Computed values

- La2GeS5 in P21/c: r²SCAN volume of the conventional unit cell (Z = 4) 768.6 Å³
- LuScV3O8 (lutetium scandium vanadium oxide) in Cm: GGA-PBEsol unit-cell volume (Z = 2) 286.4 Å³, volume per atom 11.01 Å³
- RbCuMnTeS in C2221: GGA-PBEsol (remark: not the ground state) volume of the conventional unit cell 492.9 Å³, number of atoms in the cell 20, volume per atom 24.65 Å³
- K3Ru4P4 (potassium ruthenium phosphide) in I4/mmm: r²SCAN cell volume V 537.0 Å³, number of formula units Z 2
- ScLiGe (scandium lithium germanide) in P63mc: GGA-PBEsol unit-cell volume 99.82 Å³, number of formula units Z 2
- Pt6NiPdSi8 in Pm: MACE-MPA-0 (machine-learned potential) unit cell volume 236.7 Å³, number of atoms in the cell 16
- NaMoSi2O6 in P-1: r²SCAN unit cell volume (Z = 2) 220.2 Å³
- NaNiZrF7 in Cmcm: PBE+U volume of the conventional unit cell 567.2 Å³, number of atoms in the cell 40
- LuLaTe6 (lutetium lanthanum telluride) in Amm2: PBE+D3(BJ) unit cell volume 475.0 Å³, number of atoms in the cell 16
- NaMg4V3O12 (sodium magnesium vanadium oxide) in I-42d: r²SCAN volume of the conventional unit cell (Z = 4) 904.8 Å³
- InAlP2 (indium aluminum phosphide) in Pmc21: GGA-PBEsol volume of the conventional unit cell 181.9 Å³, number of formula units Z 2
- SrPbP in P-6m2: GGA-PBE unit cell volume (Z = 1) 89.74 Å³
- Bi3IrS6 in R3: vdW-DF3-opt2 unit cell volume (hexagonal axes, 30 atoms) 723.0 Å³
- delafossite YCuO2 in R-3m: r²SCAN conventional cell volume (hexagonal axes) 183.7 Å³, number of formula units Z 3
- L12 AlCu3 in Pm-3m: EAM (force field) volume of the unit cell (Z = 1) 47.93 Å³
- AgCuSiSe3 in Cc: r2SCAN+rVV10 cell volume V (24 atoms) 532.6 Å³, volume per atom 22.19 Å³
- intermetallic MgRh2Ga in Fm-3m: r²SCAN unit-cell volume (16 atoms) 221.9 Å³
- intermetallic Pt6CuAl in P4/mmm: r²SCAN unit cell volume 116.7 Å³, number of atoms in the cell 8
- Pb5As3H in P63/mcm: PET-OMAD-S (machine-learned potential) unit cell volume (18 atoms) 428.0 Å³
- Ti5Te8 (titanium telluride) in C2/m: r²SCAN cell volume V 683.5 Å³, number of formula units Z 2
- MgHg2Zn2Se5 (magnesium mercury zinc selenide) in I-4m2: HSE unit cell volume 524.1 Å³, number of formula units Z 2, volume per atom 26.21 Å³
- AgGaSiTe4 in I-4: r2SCAN+rVV10 cell volume (Z = 2) 433.9 Å³
- Cr3PtN (chromium platinum nitride) in Pm-3m: TPSS (remark: not the ground state; doubtful) unit-cell volume (5 atoms) 55.55 Å³
- Ag2MnGe2O6 in Fdd2: PBE+U unit-cell volume (88 atoms) 1395 Å³